DFT results

AlCoTi [#194] by r2SCAN -> solar absorptance α_s (opaque) 45 %, daylight transmission at 10 nm thickness 16 %, energy width ΔE of the hyperbolic window 0.00 eV, absorptive part ε_2 of the interband dielectric function averaged from 800 to 2500 nm 29
Al₅InSb₆ [#156] by LAK (remark: doubtful: it includes the strain energy of another functional's geometry) -> ΔE_f -0.22 eV/atom